DFT results

We ran LDA on ordered Zn0.5Hg0.5PbO3 (R3, no. 146) and found that its Voigt–Reuss–Hill shear modulus is 46.35 GPa, its Young's modulus E in the Hill approximation is 125.6 GPa, its highest Γ-point phonon frequency of the simulation cell is 561.0 cm-1, its formation energy referenced to the R3c phases of ZnPbO3 and HgPbO3 is 12.24 meV per atom, its νH is 0.355 and its longitudinal sound velocity vl (polycrystalline) is 4.549 km/s.

When YCuTe2 (P-3m1) is calculated with PBEsol, the Voigt–Reuss–Hill shear modulus is 26.63 GPa, the Young's modulus E in the Hill approximation is 70.06 GPa, the C11 is 95.99 GPa, the C12 is 38.10 GPa, the C13 is 46.02 GPa and the C33 is 124.7 GPa.

When Ir4Mg3Si (I4/mmm) is calculated with PET-MAD-S 1.6 (machine-learned potential), the Voigt–Reuss–Hill shear modulus is 103.2 GPa, the Young's modulus E in the Hill approximation is 258.7 GPa, the C11 is 327.7 GPa, the C12 is 110.3 GPa, the C13 is 106.2 GPa and the C33 is 275.9 GPa.

When Sc2FeIn (P4/mmm) is calculated with PET-OMat-S (machine-learned potential), the Voigt–Reuss–Hill shear modulus is 43.64 GPa, the Young's modulus E in the Hill approximation is 111.3 GPa, the C11 is 153.9 GPa, the C12 is 41.10 GPa, the C13 is 60.78 GPa and the C33 is 110.9 GPa.

We ran MEAM (force field) on MnCo3Ni6 (P21/m, no. 11) and found that its Voigt–Reuss–Hill shear modulus is 85.03 GPa, its Young's modulus E in the Hill approximation is 222.5 GPa, its highest Γ-point phonon frequency of the simulation cell is 308.2 cm-1, its νH is 0.308, its longitudinal sound velocity vl (polycrystalline) is 5.933 km/s and its shear sound speed (polycrystalline) is 3.124 km/s.

We ran MACE-MPA-0 (machine-learned potential) on MgCd2BiClI2 (Pm, no. 6) and found that its Voigt–Reuss–Hill shear modulus is 5.01 GPa, its Young's modulus E in the Hill approximation is 13.16 GPa, its νH is 0.313, its longitudinal sound velocity vl (polycrystalline) is 2.044 km/s, its shear sound speed (polycrystalline) is 1.066 km/s and its Debye temperature ΘD from the average sound velocity is 103.7 K.

We ran PET-MAD-S 1.6 (machine-learned potential) on ordered Cd0.875Zn0.125Se (P3m1, no. 156) and found that its Voigt–Reuss–Hill shear modulus is 16.95 GPa, its Young's modulus E in the Hill approximation is 45.61 GPa, its C11 is 72.16 GPa, its C12 is 38.19 GPa, its C13 is 34.93 GPa and its C33 is 83.24 GPa.

We ran PET-OMat-S (machine-learned potential) on CoCu4In (F-43m, no. 216) (remark: not the ground state) and found that its Voigt–Reuss–Hill shear modulus is 38.75 GPa, its Young's modulus E in the Hill approximation is 104.9 GPa, its C11 is 158.7 GPa, its C12 is 99.22 GPa, its C44 is 46.23 GPa and its νH is 0.353.